Calculated properties

compound & symmetry & theory & remark & result \\
\hline
Sr2Ni5Sn4 & C2/m & r²SCAN & - & volume of the unit cell (22 atoms) 455.2 Å³ \\
AgTc₂Zr₃ & P4/mmm & r²SCAN & - & unit cell volume 111.9 Å³; number of formula units Z 1 \\
NiTiSi₂ & P4/mmm & PBE & - & unit-cell volume (4 atoms) 51.57 Å³ \\
CrRb₂Cl₄ & I4/mmm & r²SCAN & - & conventional cell volume 403.9 Å³; number of formula units Z 2 \\
Os₂Eu₂I & P6₃/mmc & r2SCAN+rVV10 & - & unit cell volume 274.7 Å³; number of atoms in the cell 10 \\
SrMn4Al2Ge4 & I4/mmm & r²SCAN & - & unit-cell volume 395.6 Å³; number of atoms in the cell 22 \\
IrKSe₂ & R3m & PBEsol & - & unit-cell volume (hexagonal axes, Z = 3) 271.1 Å³ \\
TiZrHf₂N₄ & C2/m & MACE-MPA-0 (machine-learned potential) & - & cell volume V 182.0 Å³; number of formula units Z 2; volume per atom 11.38 Å³ \\
V2Al & I4/mmm & r²SCAN & - & unit cell volume 84.72 Å³; number of atoms in the cell 6 \\
Sc2B3C & Imm2 & r²SCAN & - & volume of the unit cell (12 atoms) 113.4 Å³ \\
Bi2W3O10(TeO3)2 & C2/c & r2SCAN+rVV10 & - & conventional cell volume (92 atoms) 1248 Å³ \\
C₁₀H₁₅N₃S₈ & P1 & vdW-DF2 & - & volume of the conventional unit cell 490.0 Å³; number of formula units Z 1 \\
PtPdRhMo & P4mm & r²SCAN & - & cell volume (4 atoms) 59.28 Å³; volume per atom 14.82 Å³ \\
In₂CdSiO₆ & R3 & PBEsol & - & unit cell volume (hexagonal axes) 670.9 Å³; number of formula units Z 6; volume per atom 11.18 Å³ \\
Ga₂In₂P₃As & Cm & PBEsol & - & cell volume V (16 atoms) 372.1 Å³ \\
RhGaSe₃ & P2₁/m & r2SCAN+rVV10 & - & conventional cell volume 227.1 Å³; number of formula units Z 2 \\
Fe3CoNi8 & Pmmm & PBEsol & - & conventional cell volume 127.0 Å³; number of formula units Z 1; volume per atom 10.59 Å³ \\
ZrGeBr6 & R-3 & HSE06+D3 & - & unit cell volume (hexagonal axes) 690.5 Å³; number of formula units Z 3 \\
hexagonal close-packed La & - & MACE-MPA-0 (machine-learned potential) & - & conventional cell volume (2 atoms) 74.76 Å³ \\
AlCuNiNb & P4mm & PET-OMat-S (machine-learned potential) & - & volume of the unit cell (Z = 1) 54.44 Å³; volume per atom 13.61 Å³ \\
As₄O₂SeS₃ & P1 & r2SCAN+D3(BJ) & - & unit cell volume (10 atoms) 211.7 Å³ \\
WTiK₂N₄ & I4̄ & MS-PBEl & - & volume of the unit cell (Z = 2) 288.9 Å³ \\
Hf2ZrAl & I4/mmm & r²SCAN & - & cell volume (8 atoms) 165.4 Å³; volume per atom 20.68 Å³ \\
Pb₃P₄ & P4̄3m & LDA & doubtful: this method may have relaxed the cell to another structure than the given one & conventional cell volume (Z = 1) 169.1 Å³ \\
BaZnBO₃F & P6̄ & r²SCAN & - & cell volume V (7 atoms) 95.27 Å³ \\
MoSrO₄ & C2/c & MACE-MPA-0 (machine-learned potential) & - & unit cell volume 368.3 Å³; number of atoms in the cell 24 \\
Ca3Hg2 & P4/mbm & CHGNet 0.3.0 (machine-learned potential) & - & cell volume (10 atoms) 308.8 Å³ \\
Al₃Au₅La₂ & Ibam & r²SCAN & - & unit cell volume (40 atoms) 847.6 Å³; volume per atom 21.19 Å³ \\
RhTa₂C & R3̄m & r²SCAN & - & cell volume V (hexagonal axes) 165.7 Å³; number of formula units Z 3 \\
ZrTa2W8 & C2/m & PET-MAD-S 1.6 (machine-learned potential) & - & cell volume V 367.9 Å³; number of atoms in the cell 22 \\
TaNb3C5 & Cm & r²SCAN & - & unit-cell volume 218.8 Å³; number of formula units Z 2 \\
RhKS₂ & R3̄m & PBEsol & - & volume of the unit cell (hexagonal axes, 12 atoms) 277.6 Å³ \\